According to r2SCAN meta-GGA, YbC6 [P63/mmc] has a volume of the unit cell (Z = 2) of 143.2 Å³.
According to r2SCAN+D3(BJ), TaV3Te8 [R-3m] has a volume of the unit cell (hexagonal axes, 36 atoms) of 971.9 Å³.
At the DFT (PBEsol) level, Sc$_{5}$PS$_{4}$ [Immm] shows a volume of the unit cell (20 atoms) of 345.3 Å³.
According to DFT (PBEsol), Ta$_{2}$RuSi$_{2}$ [C2/m] has a volume of the unit cell of 296.6 Å³ and a number of atoms in the cell of 20.